DFT results

We ran MACE-MPA-0 (machine-learned potential) on SmTiO2S [P4/mmm] and found that its volume of the conventional unit cell is 74.21 Å³, its number of atoms in the cell is 5 and its volume per atom is 14.84 Å³.
We ran DFT (PBEsol) on PdSeS [Pca21] and found that its volume of the conventional unit cell is 236.6 Å³ and its number of formula units Z is 4.
When monoclinic NaOH [P21/m] is calculated with PET-OMAD-S (machine-learned potential), the volume of the conventional unit cell is 62.14 Å³ and the number of atoms in the cell is 6.
When Ga3Al3PSb5 [P3m1] is calculated with DFT (PBE), the volume of the conventional unit cell is 346.2 Å³ and the number of atoms in the cell is 12.
We ran optB88-vdW on wurtzite Si0.5Ge0.5 [P63mc] and found that its volume of the conventional unit cell (4 atoms) is 87.37 Å³ and its volume per atom is 21.84 Å³.
We ran PET-OMat-S (machine-learned potential) on CoCr2Se4 [C2/m] and found that its volume of the conventional unit cell is 254.3 Å³ and its number of formula units Z is 2.
When CaCu5-type lanthanum pentanickel is calculated with DFT (LDA) (remark: doubtful), the volume of the conventional unit cell is 79.37 Å³ and the number of formula units Z is 1.
When TaRhCu [I4mm] is calculated with DFT (r2SCAN), the volume of the conventional unit cell (Z = 2) is 87.42 Å³.
When rubidium hexafluorosilicate (Rb2SiF6) [P63mc] is calculated with DFT (r2SCAN), the volume of the conventional unit cell is 281.2 Å³, the number of atoms in the cell is 18 and the volume per atom is 15.62 Å³.
We ran hybrid DFT (HSE06) on trirutile-type nickel tantalate and found that its volume of the conventional unit cell is 203.6 Å³, its number of formula units Z is 2 and its volume per atom is 11.31 Å³.
When BaPbS2 [I41/amd] is calculated with r²SCAN+rVV10, the volume of the conventional unit cell (Z = 4) is 470.4 Å³ and the volume per atom is 29.40 Å³.
We ran DFT (r2SCAN) on CrIr3 [Pm-3m] and found that its volume of the conventional unit cell is 55.12 Å³, its number of atoms in the cell is 4 and its volume per atom is 13.78 Å³.